According to r2SCAN+rVV10, Pb2SCl2 (space group P-3m1) has a volume of the conventional unit cell (Z = 1) of 142.8 Å³.
According to r2SCAN, Co₃Pt₂Cu₇ (space group P2/m) has a cell volume of 145.6 Å³, a number of formula units Z of 1 and a volume per atom of 12.14 Å³.
According to PBE, Mo (space group Im-3m) has a cell volume V (2 atoms) of 31.52 Å³.
According to PET-OMAD-S (machine-learned potential), palladium monosilicide (PdSi) (space group C2/m) has a volume of the unit cell of 239.0 Å³ and a number of formula units Z of 8.
At the PBEsol level, Hf2TaNbCr2N6 (space group C2) shows a unit cell volume of 246.0 Å³, a number of formula units Z of 2 and a volume per atom of 10.25 Å³.
At the HISS+SOC level, β-tin telluride shows a unit cell volume (8 atoms) of 254.3 Å³.
According to PET-MAD-S 1.6 (machine-learned potential), Cu₂In₄SbPTe₄ (space group C222) has a unit cell volume (24 atoms) of 724.0 Å³.
At the PBEsol level, Mg₂Cd₂Sn₂Se₅S (space group Cm) shows a unit cell volume of 543.4 Å³ and a number of atoms in the cell of 24.
At the r2SCAN+SOC level, TaWMo (space group I4mm) shows a unit cell volume (Z = 2) of 98.35 Å³.
According to HSE06, lanthanum aluminate (LaAlO₃) (space group Imma) has a cell volume V of 216.6 Å³ and a number of atoms in the cell of 20.
According to SevenNet-0 (machine-learned potential), Ca₈Te₃SeCl₈ (space group C2/m) has a unit cell volume of 1149 Å³ and a number of atoms in the cell of 40.
According to r2SCAN-L, Sc₂Ti₂BiSb (space group I4mm) has a unit cell volume (12 atoms) of 258.3 Å³.